Calculated properties

Within r2SCAN, Au6CaLa2 [P6/mmm] is found to have a worst-axis ρ_0λ of 18.6 ×10⁻¹⁶ Ω m².